DFT results

Q: What does r2SCAN+rVV10 give for BiPtSe (P3m1)?
A: The volume is 23 Å³ per atom.

Task: estimate the AM05 result for Mo3AlC2 (P63/mmc) (+2.4% biaxial strain in the (0001) plane).
Answer: density of states within about 0.4 eV of the Fermi level 0.732 states/eV per atom